Simulation summary

At the r2SCAN+D3(BJ) level, In2S3 (R-3m) shows a unit cell volume (hexagonal axes, Z = 3) of 362.5 Å³. At the PET-MAD-S 1.6+D3(BJ) (machine-learned potential) level, double perovskite WMgSr$_2$O$_6$ (I4/m, no. 87) shows a unit cell volume (Z = 2) of 244.6 Å³ and a volume per atom of 12.23 Å³. At the r2SCAN+U level, triclinic Mn$_7$F$_{16}$ (P-1, no. 2) shows a unit cell volume (Z = 1) of 306.4 Å³ and a volume per atom of 13.32 Å³. According to GGA-PBEsol, Ba2MgTeO6 (Fm-3m) has a unit cell volume of 532.0 Å³, a number of formula units Z of 4 and a volume per atom of 13.30 Å³.